r2SCAN+rVV10 gives RuO2(100) (P42/mnm)/SrZrO3(100) (Pm-3m) (remark: this method failed a lab check: work of separation) a separation work of 1.27 J m⁻².

GLLB-SC gives gamma-TeO2 (P212121) a me* of 0.80 m₀.

HSE06+D3(BJ) predicts that C26H16Se2 (P2/c) has a computed direct gap Eg,dir of 3.144 eV.

r2SCAN gives Hf4SiC2Sb (P-6m2) (remark: metallic, and in good metals electrons carry most of the heat) a ratio of bulk modulus to shear modulus of 1.97, a speed of longitudinal sound waves of 4.89 km s⁻¹, a shear sound velocity of 2.69 km s⁻¹, an average speed of sound of 3.00 km s⁻¹, a Debye temp. of 352 K and a κ_min of 0.89 W/m-K.

When CeB6 (Pm-3m) is measured, the formation enthalpy is -81 kcal/mol (298 K). r2SCANh predicts that cerium hexaboride (Pm-3m) has an E_form of -0.63 eV per atom.

r2SCAN+SOC gives C7Ge4Si (P3m1) a DOS near EF (about ±0.4 eV) of 0.102 states/eV per atom.

r2SCAN gives Li5CuO3 (Cccm) a r2SCAN high-frequency relative permittivity of 3.62.

BLYP gives ordered SrCuSc0.25Al0.75N (I4mm) (remark: doubtful: it includes the strain energy of another functional's geometry) an E_form of -0.76 eV per atom.

HSE06 gives Hf4ZrN6 (Cmcm) a computed electronic band gap of 0.00 eV.

r2SCAN gives TiCrB4 (P6/mmm) a magnetization of 0.47 T and a spin polarization at EF of 61 %.

r2SCAN with HSE06 band edges gives crystalline CuIr on amorphous HfSiO4 (remark: a learned potential made the glass; doubtful) an EF − Ev at the interface of 3.707 eV.

r2SCAN predicts that CsHg(NO3)Cl2 (P63/mmc) has a principal component of the electric field gradient at the chlorine site of 22.8 ×10²¹ V/m², an EFG asymmetry parameter η at the Cl site of 0.00, a magnitude of the Cl quadrupole coupling constant of 45.0 MHz and a Cl NQR frequency ν_NQR (highest line) of 22.5 MHz.